First-principles data

MnFe3Sn2F12 in No. 5 by r²SCAN → unit-cell volume 516.6 Å³, number of formula units Z 2
Nb2CuC MAX phase by GGA-PBEsol → unit-cell volume 109.4 Å³, number of formula units Z 2
Li2HgSiS2Se2 in No. 5 by HSE → unit-cell volume (Z = 2) 355.3 Å³
KNaSe3 in Cmc21 by GGA-PBE → unit-cell volume 587.8 Å³, number of atoms in the cell 20
Mg4GeSiO8 in No. 156 by GGA-PBE → unit-cell volume 156.0 Å³, number of formula units Z 1, volume per atom 11.14 Å³
Mn7Os in No. 139 by GGA-PBEsol → unit-cell volume (Z = 2) 178.2 Å³
Sr4MgIn3 in No. 166 by r²SCAN → unit-cell volume (hexagonal axes) 815.1 Å³, number of atoms in the cell 24
CuAuBr2 in No. 166 by r²SCAN → unit-cell volume (hexagonal axes) 256.7 Å³, number of atoms in the cell 12, volume per atom 21.39 Å³
K2BrF in No. 123 by GGA-PBEsol → unit-cell volume (4 atoms) 115.5 Å³
Sr2MgBi2 in No. 36 by GGA-PBE → unit-cell volume 728.8 Å³, number of formula units Z 4, volume per atom 36.44 Å³
TaTi3Si3Ge in No. 6 by PET-MAD-S 1.6 (machine-learned potential) → unit-cell volume 123.1 Å³, number of formula units Z 1
scandium oxysulfide (Sc2O2S) in No. 164 by r²SCAN → unit-cell volume (5 atoms) 68.05 Å³
BaZnGe in No. 194 by r²SCAN → unit-cell volume 165.8 Å³, number of formula units Z 2
NaCaHO in P21/m by r²SCAN+rVV10 → unit-cell volume (Z = 20) 1090 Å³
SrZn2Si2 in No. 44 by GGA-PBEsol → unit-cell volume (Z = 2) 187.3 Å³
CdHg5Te6 in No. 156 by BEEF-vdW → unit-cell volume 457.8 Å³, number of atoms in the cell 12
LuSnO2 in No. 12 by GGA-PBEsol → unit-cell volume 131.3 Å³, number of atoms in the cell 8
rutile stannic oxide by DFT-LDA → unit-cell volume 73.12 Å³, number of atoms in the cell 6
Gd10CoSnSb4 in I422 by PBE+U → unit-cell volume (32 atoms) 897.0 Å³
LaPdHgGa2 in No. 119 by DFT-LDA → unit-cell volume (Z = 2) 198.8 Å³
rock-salt InN in Fm-3m by r²SCAN → unit-cell volume (Z = 4) 100.9 Å³, volume per atom 12.61 Å³
BaAu2Sn2 in No. 129 by r²SCAN+rVV10 → unit-cell volume 258.2 Å³, number of atoms in the cell 10
SnGe8Si3 in No. 156 by GFN1-xTB (tight binding) → unit-cell volume 292.3 Å³, number of formula units Z 1
Rb2TlCl3 in No. 164 by r²SCAN+rVV10 → unit-cell volume (6 atoms) 171.7 Å³, volume per atom 28.62 Å³